DFT results

## Ca2 Hf1 S4 in Pbam, orthorhombic
r²SCAN results
enthalpy of formation: -2.2 eV atom⁻¹

## Ca1 Pd1 Zn4 in F$\bar{4}$3m, cubic
r²SCAN results
G: 50.1 GPa
modulus of elasticity in tension: 127 GPa
transverse contraction ratio: 0.27
mass per unit volume: 7.13 g/cm³
bulk modulus under hydrostatic loading: 90.2 GPa
universal anisotropy index A^U: 0.00

## Al1 La4 O12 Y3 in P$\bar{1}$, triclinic, biaxial ε$_∥$ = -1.2%, (100) plane
GW (G₀W₀@HSE06) results
computed direct gap E$_g$,dir: 6.843 eV

## Ba3 Cu1 Ge2 Li3 S12 Si1 Zn1 in P1, triclinic
r²SCAN results
G: 25 GPa
modulus of elasticity in tension: 62 GPa